First-principles data

- LaLu3Cr6O24 (C2, #5): r²SCAN total spin moment 0.00 μB per formula unit
- Al2TeSe2 (R-3m, #166): r2SCAN+rVV10 magnetic moment 0.00 μB/formula unit
- AgZn2InS4 (I-42m, #121): r²SCAN total spin moment 0.00 μB/formula unit
- AgZn3ScO5 (R3m, #160): r²SCAN total magnetic moment 0.00 μB per formula unit
- SrCN2 (I4/mcm): r2SCAN+rVV10 total moment μ_tot 0.00 μB per formula unit
- CdSe2O5 (C2/c, #15): GGA-PBE total spin moment 0.00 μB/formula unit
- Ni3In2Sb (P3m1, #156): r²SCAN magnetic moment 0.00 μB/formula unit
- Li2Fe3N3 (Cm, #8): r²SCAN magnetic moment 0.00 μB/formula unit